[r²SCAN+rVV10] Eu2(C4O4)2(C2O4)·4H2O (P21/c), 151Eu Mössbauer spectrum: isomeric shift of Eu referred to EuF3 = -1.3 mm/s
[r²SCAN+rVV10] EuBrCl (Pnma), 151Eu Mössbauer spectrum: isomeric shift of Eu referred to EuF3 = -14.5 mm/s, nuclear quadrupole coupling constant of europium = -7.02 mm/s, electric field gradient V_zz at Eu = -5.58 ×10²¹ V/m², electric field gradient asymmetry η at the europium nucleus = 0.85
[DFT-r2SCAN] EuCo3O6 (C2/m), 151Eu Mössbauer spectrum: isomeric shift of Eu referred to EuF3 = -2.1 mm/s
[DFT-r2SCAN] SrEu2NpO6 (C2/m), 151Eu Mössbauer spectrum: isomeric shift of Eu referred to EuF3 = -6.3 mm/s
[r²SCAN+rVV10] SrEu2SbI3 (P4/mmm), 151Eu Mössbauer spectrum: isomeric shift of Eu referred to EuF3 = -12.8 mm/s, nuclear quadrupole coupling constant of europium = -19.34 mm/s, electric field gradient V_zz at Eu = -15.4 ×10²¹ V/m², electric field gradient asymmetry η at the europium nucleus = 0.03